Simulation summary

We ran r²SCAN+U on LiCr(PO4)(OH) (space group P-1) and found that its minimum H–O interatomic distance is 0.98 angstrom, its minimum P–O interatomic distance is 1.53 angstrom, its minimum Cr–O interatomic distance is 1.95 angstrom and its minimum Li–O interatomic distance is 1.97 angstrom.

We ran r²SCAN + SOC on Mg3MnAu4 (space group P4/mmm) and found that its magnetocrystalline anisotropy coefficient is -2.52 MJ/m³, its magnetic anisotropy energy (MAE) is -2.2 meV per magnetic atom and its spin part of the magnetisation is 0.37 T.

When Cs2ZrBi2 (space group Ibam) is calculated with r²SCAN+rVV10, the distance to the convex hull is 17 meV per atom, the crystal binding energy relative to isolated atoms is 3.05 eV per atom, the crystallographic density Dx is 5.31 g/cm^3 and the formation enthalpy with spin-orbit coupling is -0.512 eV per atom.

We ran PBE0 on C on O's site next to Zr on Al's site in alpha-Al2O3 (space group R-3c) and found that its complex binding energy (C_O^•• + Zr_Al^• → (C_O-Zr_Al)^•••, > 0 is attractive) is -0.31 eV, its complex binding energy (C_O^• + Zr_Al^• → (C_O-Zr_Al)^••, > 0 is attractive) is 0.09 eV, its complex binding energy (C_O^× + Zr_Al^• → (C_O-Zr_Al)^•, > 0 is attractive) is 0.41 eV, its complex binding energy (C_O′ + Zr_Al^• → (C_O-Zr_Al)^×, > 0 is attractive) is 1.22 eV and its complex binding energy (C_O′′ + Zr_Al^• → (C_O-Zr_Al)′, > 0 is attractive) is 2.07 eV.

When MgWRh2 (space group P4/mmm) (biaxially strained by +1.5% in the (100) plane) is calculated with TASK, the density of states N(E) averaged over approximately EF ± 0.2 eV is 0.584 states/eV per atom and the Fermi velocity averaged over the Fermi surface is 5.561 10⁵ m/s.

When I4/mmm Nd2O2Te(103) on F-43m AlP(110) is calculated with r²SCAN+rVV10, the interfacial work of separation is 0.778 J/m^2, the smallest cross-interface atomic separation is 1.80 angstrom and the interfacial dipole shift is -1.17 eV.

We ran DFT-r2SCAN on CaLa2YIr (space group P4/mmm) and found that its E_form is -0.37 eV per atom.

We ran DFT-r2SCAN on K5SbO4F2 (space group Amm2) and found that its me* is 0.63 m₀.

We ran DFT-r2SCAN on a (001)-oriented NaAgMoO4 surface (space group Imma) and found that its surface formation energy is 0.35 J/m^2.

We ran DFT-PBEsol on Cs2AgAuSe2 (space group P-6m2) (remark: without LO-TO splitting) and found that its highest optical phonon frequency at Γ is 157 cm⁻¹.

We ran DFT-HSE06 on SmRh2Ge2 (space group I4/mmm) and found that its net spin moment is 1.20 μ_B/atom.

When C13H8Br2ClN3O2 (space group P-1) is calculated with r²SCAN+rVV10, the calculated Eg (direct) is 2.24 eV.

When LiCoCl3 (space group P2_1/m) is calculated with r²SCAN+U+rVV10, the cobalt 3d occupation number per atom is 7.2, the normalized first moment of the occupied Co 3d projected density of states about the VBM is -2.92 eV, the chlorine 3p occupation number per atom is 5.7 and the normalized first moment of the occupied Cl 3p projected density of states about the VBM is -1.95 eV.

We ran DFT-r2SCAN on Co4PtPd2Ni3 (space group P4mm) (under 10 GPa) and found that its density of states N(E) averaged over approximately EF ± 0.2 eV is 0.834 states/eV per atom, its spin polarisation in the vicinity of the Fermi level is -62.00 % and its maximum local spin moment is 2.071 μ_B.

When CaPd2AsP3 (space group Imm2) (biaxially strained by -1.2% in the (001) plane) is calculated with DFT-r2SCAN, the lowest optical phonon frequency at Γ (imaginary shown as negative) is 47.86 cm⁻¹.

We ran DFT-r2SCAN on ZrO2 (space group Pnma) and found that its frequency of the most intense IR-active phonon is 306 cm⁻¹, its intensity of the strongest IR band is 1050 km/mol, its combined IR intensity of all vibrational modes is 3380 km/mol and its wavenumber of the highest-lying longitudinal polar phonon is 721 cm⁻¹. When ZrO2 (fluorite, Fm-3m) is measured, the zone-centre LO phonon is 680 cm⁻¹.